GGA-PBE gives Cr2Sr3Ge2 (space group Pbcm) a cell volume V of 777.8 Å³ and a number of formula units Z of 4.

GGA-PBEsol gives SnTa4C2P (space group P-6m2) a unit-cell volume (Z = 1) of 114.6 Å³ and a volume per atom of 14.33 Å³.

r²SCAN predicts that In6As5Sb (space group Pm) has a conventional cell volume (Z = 1) of 355.0 Å³ and a volume per atom of 29.59 Å³.

r²SCAN predicts that ZrGeAs (space group P4/nmm) has a conventional cell volume (Z = 2) of 113.6 Å³.